We ran r2SCAN on Ni11Sc3Si4 (space group #194) and found that its interband imaginary permittivity ε″ at 3 eV is 11 and its interband imaginary permittivity ε″ at 5 eV is 6.5.